{"compound": "C16H12BF4FeNO2", "space_group": "P-1", "method": "r2SCAN+rVV10", "electric field gradient V_zz at N [×10²¹ V/m²]": -3.82, "EFG asymmetry (N)": 0.07, "absolute value of the nuclear quadrupole coupling constant of nitrogen [MHz]": 1.89, "highest N NQR frequency [MHz]": 1.45, "electric field gradient V_zz at Fe [×10²¹ V/m²]": 8.00, "EFG asymmetry (Fe)": 0.61}
{"compound": "SmTb2YN4", "space_group": "P2/m", "method": "r2SCAN", "electron effective mass for density of states calculations [m_e]": 0.51, "effective DOS N_c (T = 300 K) [per cm³]": 9.1e+18, "energy separation to the next conduction band [eV]": 0.00, "hole eff. mass [m_e]": 0.49, "hole density-of-states effective mass [m_e]": 1.0, "300 K effective density of valence-band states N_V [per cm³]": 2.6e+19}
{"compound": "cubic CoSi2(110)/rhombohedral Ga7Te10(01-12) interface", "method": "r2SCAN+rVV10", "minimum atom–atom distance between film and substrate [Å]": 2.27, "interface dipole potential [eV]": -0.0130}
{"compound": "Au4GeBi5", "space_group": "C2/m", "method": "r2SCAN+rVV10", "average volume per atom [A^3/atom]": 25.5}
{"compound": "Mg3MoO6", "space_group": "R-3", "method": "r2SCAN", "remark": "without LO-TO splitting", "maximum zone-center phonon frequency (no LO-TO splitting) [cm^-1]": 829}
{"compound": "KB3SeO7", "space_group": "P21/c", "method": "r2SCAN", "O 2p PDOS per atom integrated over occupied states": 4.9, "occupied O 2p band center relative to the valence band maximum [eV]": -3.12}
{"compound": "InGa2BP4", "space_group": "Pm", "method": "r2SCAN", "lowest zone-centre optic mode frequency (negative when imaginary) [cm^-1]": 63.82}
{"compound": "Y6Ge3S14", "space_group": "P3", "system": "electron transport", "method": "r2SCAN + SOC", "Seebeck coefficient (1e+18 cm⁻³ doping, 300 K) [μV/K]": -572, "Seebeck coefficient (1e+19 cm⁻³ doping, 300 K) [μV/K]": -376, "Seebeck coefficient (1e+20 cm⁻³ doping, 300 K) [μV/K]": -190, "Seebeck coefficient (1e+21 cm⁻³ doping, 300 K) [μV/K]": -47}
{"compound": "V4Mo3Al", "space_group": "P4/mmm", "method": "r2SCAN", "nearest-neighbour bond length d(V–Mo) [Å]": 2.62, "nearest-neighbour bond length d(V–Al) [Å]": 2.68}
{"compound": "Y3RhGa3Ge2", "space_group": "P-62m", "method": "r2SCAN", "average volume per atom [A^3/atom]": 19.5}
{"compound": "BZT (Ba3ZnTa2O9)", "method": "HSE06", "computed E_g [eV]": 4.99}
{"compound": "CuHgSeBr", "space_group": "Pmma", "system": "Se on the Br site, site 2e at 0.25 0 0.49", "method": "r2SCAN+rVV10 with HSE06 band edges", "remark": "further charges may be stable", "(0/1−) thermodynamic transition level above the valence band edge [eV]": 0.49, "(0/1−) thermodynamic transition level below the conduction band edge [eV]": 1.32}
{"compound": "Ti5In11", "space_group": "P4mm", "system": "Hg substituting for In (site 1 of 7), 1 in 22", "method": "r2SCAN", "D(E) averaged from about 0.4 eV below to about 0.4 eV above E_F [states/eV per atom]": 0.519}
{"compound": "Th2Pd", "space_group": "I4/mcm", "method": "PBEsol + SOC", "SC gap [meV]": 0.32, "superconducting gap spread [%]": 24, "London penetration depth λ_L [nm]": 77, "coherence length [nm]": 120, "Sommerfeld constant γ including the electron-phonon factor (1 + λ) [mJ/(K² mol of formula units)]": 14, "N_↑(E_F) + N_↓(E_F) [per eV per atom]": 1.16}
{"compound": "NiCoGeO4", "space_group": "Imma", "system": "at 600 K", "method": "r2SCAN+U", "phonon frequency below which 50% of the heat is carried for a grain size of 100 nm [cm^-1]": 113, "phonon frequency below which 90% of the heat is carried for a grain size of 100 nm [cm^-1]": 232}
{"compound": "KTlW2O8", "space_group": "C2/c", "method": "r2SCAN", "K 3p PDOS per atom integrated over occupied states": 6.0, "occupied K 3p band center relative to the valence band maximum [eV]": -11.00, "Tl 6s PDOS per atom integrated over occupied states": 0.7, "occupied Tl 6s band center relative to the valence band maximum [eV]": -5.58, "Tl 6p PDOS per atom integrated over occupied states": 0.7, "occupied Tl 6p band center relative to the valence band maximum [eV]": -3.59}
{"compound": "SnGe3Se4", "space_group": "Pm", "method": "r2SCAN+rVV10", "formation enthalpy [eV per atom]": -0.27}
{"compound": "Cs3K3GeI8", "space_group": "R-3m", "method": "r2SCAN+rVV10", "nearest-neighbour bond length d(Ge–I) [Å]": 3.06, "nearest-neighbour bond length d(K–I) [Å]": 3.48, "nearest-neighbour bond length d(Cs–I) [Å]": 3.77}
{"compound": "ScCoPdSn", "space_group": "P4/nmm", "system": "double counting: fixed, bands: r2scan, kelvin: 600", "method": "r2SCAN+DMFT at 600 K with a fixed double counting", "spectral weight on magnetic ions normalised to the total at the poorer edge of the DMFT energy gap, assigned 0 if there is no gap or a broad band sets it [%]": 0.00}
{"compound": "Pd6GaSn", "space_group": "P4/mmm", "method": "r2SCAN", "perceptual lightness L*": 85, "a*": 0.00, "CIELAB b*": 3, "C* (CIELAB color)": 3}
{"compound": "Cr2O(PO4)2", "space_group": "Pnma", "method": "r2SCAN+U", "average volume per atom [A^3/atom]": 12.4}
{"compound": "BaMg2IrZn", "space_group": "P4/mmm", "method": "r2SCAN", "Drude plasma energy ħΩ_p [eV]": 4.36, "root mean square (RMS) electron velocity on the Fermi surface [×10⁵ m/s]": 6.03, "resistivity–mean free path product (ρλ) [×10⁻¹⁶ Ω m²]": 17.6, "minimum plasma frequency [eV]": 4.26, "maximum plasma frequency [eV]": 4.54, "product of resistivity and electron mean free path along the most favourable axis [×10⁻¹⁶ Ω m²]": 15.8}
{"compound": "(001)-oriented Pb3S2Se surface", "space_group": "Immm", "system": "12.7 Å film", "method": "HSE06", "surface energy per unit area [J/m²]": 0.28}
{"compound": "K2BrI", "space_group": "P4/mmm", "method": "vdW-DF3-opt2", "formation enthalpy [eV per atom]": -1.87}